First-principles data

Si-I, F–Au complex (F_i–Au_Si)
functional: hybrid DFT (HSE06)
remark: shallow levels aren't counted
highest stable charge: 2 e
lowest stable charge: -1 e

wurtzite GaN (space group P63mc, #186), P–Cd complex (P_N–Cd_Ga)
functional: hybrid DFT (HSE06)
remark: Cd_Ga–P_N(+5) can rearrange into a lower defect; Cd_Ga–P_N(+5) may not be converged; Cd_Ga–P_N can rearrange into a lower defect; shallow levels aren't counted
highest stable charge: 5 e

h-BN, C–C complex (C_B–C_B)
functional: hybrid DFT (HSE06)
remark: shallow levels aren't counted
highest stable charge: 2 e
lowest stable charge: -1 e